DFT results

r²SCAN gives Sc4Ir3Pt (space group P4/mmm) a mean Sc Bader volume of 9.6 Å^3, a mean Ir Bader volume of 24.0 Å^3 and a mean Pt Bader volume of 24.3 Å^3. r²SCAN gives Nb4V3Rh (space group P4/mmm) a mean Nb Bader volume of 16.7 Å^3, a mean V Bader volume of 12.8 Å^3 and a mean Rh Bader volume of 20.2 Å^3. r²SCAN gives Mg3NiPd12 (space group P4/mmm) a mean Mg Bader volume of 5.3 Å^3, a mean Ni Bader volume of 11.2 Å^3 and a mean Pd Bader volume of 17.6 Å^3. r²SCAN predicts that RaTcF6 (space group R-3m) has a mean Ra Bader volume of 29.8 Å^3, a mean Tc Bader volume of 10.3 Å^3 and a mean F Bader volume of 14.6 Å^3. r²SCAN gives Mg2ScO2(PO4) (space group C2/c) a mean Mg Bader volume of 5.1 Å^3, a mean Sc Bader volume of 8.8 Å^3, a mean P Bader volume of 2.7 Å^3 and a mean O Bader volume of 15.4 Å^3. r²SCAN predicts that Fe4AlGe (space group C2/m) has a mean Fe Bader volume of 12.7 Å^3, a mean Al Bader volume of 7.4 Å^3 and a mean Ge Bader volume of 16.3 Å^3. r²SCAN gives V4Co5As5 (space group I-4) a mean V Bader volume of 10.0 Å^3, a mean Co Bader volume of 12.8 Å^3 and a mean As Bader volume of 19.3 Å^3. r²SCAN predicts that ScMg4Pt15 (space group P4/mmm) has a mean Sc Bader volume of 9.0 Å^3, a mean Mg Bader volume of 4.9 Å^3 and a mean Pt Bader volume of 18.4 Å^3. r2SCAN+rVV10 gives Tl2Y2ZrSe6 (space group C2/m) a mean Tl Bader volume of 31.3 Å^3, a mean Y Bader volume of 15.1 Å^3, a mean Zr Bader volume of 13.6 Å^3 and a mean Se Bader volume of 35.2 Å^3. r2SCAN+rVV10 gives RbReCl4 (space group Cmcm) a mean Rb Bader volume of 27.2 Å^3, a mean Re Bader volume of 13.3 Å^3 and a mean Cl Bader volume of 28.4 Å^3. r²SCAN gives Mn2Ni5As3 (space group Cmc21) a mean Mn Bader volume of 11.0 Å^3, a mean Ni Bader volume of 11.7 Å^3 and a mean As Bader volume of 16.2 Å^3. r²SCAN gives W3Mn3C (space group Fd-3m) a mean W Bader volume of 15.2 Å^3, a mean Mn Bader volume of 11.4 Å^3 and a mean C Bader volume of 9.3 Å^3. r²SCAN predicts that Y3Co11B4 (space group P6/mmm) has a mean Y Bader volume of 13.7 Å^3, a mean Co Bader volume of 12.5 Å^3 and a mean B Bader volume of 8.5 Å^3. r2SCAN+U gives ZnVO3 (space group P-1) a mean Zn Bader volume of 10.5 Å^3, a mean V Bader volume of 7.8 Å^3 and a mean O Bader volume of 16.2 Å^3. r²SCAN predicts that Na4Bi3InS8 (space group R-3m) has a mean Na Bader volume of 9.5 Å^3, a mean Bi Bader volume of 21.5 Å^3, a mean In Bader volume of 15.7 Å^3 and a mean S Bader volume of 31.7 Å^3. r²SCAN predicts that CaAgSn2 (space group P4/mmm) has a mean Ca Bader volume of 13.7 Å^3, a mean Ag Bader volume of 23.9 Å^3 and a mean Sn Bader volume of 29.4 Å^3.